Computed values

PBEsol gives Sr3Au2Sn (P4/mmm, no. 123) a unit cell volume (Z = 1) of 168.6 Å³.